Calculated properties

We ran r²SCAN+rVV10 on Ba3ZnGa in Cmcm and found that its elastic constant (C44) is 9.1 GPa, its elastic constant (C55) is 14.0 GPa and its elastic constant (C66) is 9.0 GPa.
We ran r²SCAN on intermetallic Mn3CuAl4 in Pmmm and found that its bulk modulus is 100 GPa.
We ran r²SCAN with spin–orbit coupling on the mercury cadmium oxide HgCd3O4 in Pmn2_1 (remark: The undoped crystal's own electrons and holes change the coefficient by 10 μV/K or more up to 10²⁰ per cm³ at 300 K, up to 10²⁰ at 600 K and up to 10²¹ at 900 K, and the second set's often at heavier doping and lower temperature too. Those values, of which some even have their sign reversed, hang on the gap, and on giving electrons and holes the same relaxation time. r2SCAN usually makes a gap too narrow. HSE06 gives these bands a gap of 0.56 eV) and found that its undoped Seebeck coefficient with scattering by density of states (300 K) is -116 μV/K, its undoped Seebeck coefficient with scattering by density of states (600 K) is -79 μV/K and its undoped Seebeck coefficient with scattering by density of states (900 K) is -66 μV/K.
When Ra3In2MoO9 in P-3m1 is calculated with r²SCAN, the mean Bader charge (Ra) is 1.63 e, the mean Bader charge (In) is 1.95 e, the mean Bader charge (Mo) is 2.83 e and the mean Bader charge (O) is -1.29 e.
When intermetallic NbCoAl2 in P4/mmm is calculated with r²SCAN with spin–orbit coupling, the orbital moments (spins along c, Co) is 0.019 μB.
We ran HSEsol on lanthanum monophosphide in P6_3/mmc and found that its energy of formation is -1.73 eV/atom. As measured, LaP (NaCl type, Fm-3m) has a formation enthalpy of -72.2 kcal/mol.
When a sodium substitutional on calcium in calcium rhodium copper antimonide Ca2Rh3CuSb4 in C222 (1/6 substitution) is calculated with GGA-PBEsol, the density of states within about 0.4 eV of the Fermi level is 0.550 states/eV per atom.
When PtCo2Cu3 in P-6m2 is calculated with rSCAN (remark: doubtful: it includes the strain energy of another functional's geometry), the energy of formation is 0.08 eV/atom.